Computed values

When AmClF2 (space group Cmcm) is calculated with r2SCAN, the sizes of spin moments (with spin-orbit coupling, Am) is 5.34 μB and the net spin moment (with spin-orbit coupling) is 5.85 μB per formula unit.

When BiMnBaF (space group P4/nmm) is calculated with r2SCAN+rVV10, the sizes of spin moments (with spin-orbit coupling, Mn) is 4.26 μB.

When Mn2ZnTe4 (space group Fd-3m) is calculated with r2SCAN+rVV10, the sizes of spin moments (with spin-orbit coupling, Mn) is 4.10 μB and the net spin moment (with spin-orbit coupling) is 8.05 μB per formula unit.

When MnNi2Pt3 (space group Cmmm) is calculated with r2SCAN, the sizes of spin moments (with spin-orbit coupling, Mn) is 3.92 μB, the sizes of spin moments (with spin-orbit coupling, Pt) is 0.20 μB and the net spin moment (with spin-orbit coupling) is 2.30 μB per formula unit.